- orthorhombic Zn₃NiS₅ in Pmn2₁, No. 31: r²SCAN+rVV10 unit-cell volume (72 atoms) 1305 Å³
- Ir2Rh3NiPt in P-1: HISS unit-cell volume 187.0 Å³, number of formula units Z 2
- monoclinic HfTiSi₂ in P2₁/m, No. 11: PET-OMat-S (machine-learned potential) unit-cell volume 129.0 Å³, number of formula units Z 2, volume per atom 16.12 Å³
- rhombohedral MgGa₄N₄ in R-3m, No. 166: hybrid DFT (HSE06) unit-cell volume (hexagonal axes) 312.7 Å³, number of atoms in the cell 27
- YWCo3B4 in P21/m: DFT (r2SCAN) unit-cell volume (Z = 2) 186.1 Å³
- Cd3PbSTe3 in P3m1: DFT (LDA) unit-cell volume (Z = 1) 265.5 Å³
- monoclinic Ag₂HfSe₃ in C2/m, No. 12: PET-OMat-S (machine-learned potential) unit-cell volume (Z = 4) 590.9 Å³
- orthorhombic Zr₂TeS in Pmc2₁, No. 26: r²SCAN+SOC unit-cell volume 180.7 Å³, number of formula units Z 2, volume per atom 22.59 Å³
- Nb3Ge in P4/mmm: DFT (r2SCAN) unit-cell volume 276.8 Å³, number of atoms in the cell 16
- La2GaN3 in C2/c: DFT (r2SCAN) unit-cell volume (Z = 8) 747.8 Å³, volume per atom 15.58 Å³
- cubic InLaYAl in F-43m, No. 216: DFT-PBEsol unit-cell volume 418.0 Å³, number of formula units Z 4, volume per atom 26.12 Å³
- Ba2Se3 in Cmc21: WC unit-cell volume 635.4 Å³, number of formula units Z 4, volume per atom 31.77 Å³